DFT results

| Crystal | Space group | Method | E$_{form}$ [eV atom⁻¹] |
|---|---|---|---|
| In$_2$Li$_2$SiS$_6$ | #9 | MACE-MPA-0+D3(BJ) (machine-learned potential) | -0.98 |